Simulation summary

Zn₂HfSnO₆ (zinc hafnium tin oxide) in P2₁/c
functional: DFT-LDA
remark: doubtful
mh* (harmonic average over directions): 1.414 m₀

SrPtH₄ (strontium platinum hydride) in Immm, +1.12% [001]/[100] shear strain
functional: DFT-LDA
mh* (harmonic average over directions): 0.396 m₀
E_strained − E_unstrained: 0.074 meV/atom
τ: 0.180 GPa

HfPt2O6 in P-31m
functional: DFT-LDA
remark: doubtful
mh* (harmonic average over directions): 2.193 m₀

Ca2HgO2Cl2 in C2/m
functional: r2SCAN-L
mh* (harmonic average over directions): 2.173 m₀